Calculated properties

With LDA, we obtain for Sc4AlGa3 (Cm) a unit cell volume (16 atoms) of 295.7 Å³.
With GGA-PBE, we obtain for Bi2MgBaSb2 (Cm) a unit cell volume (12 atoms) of 409.8 Å³.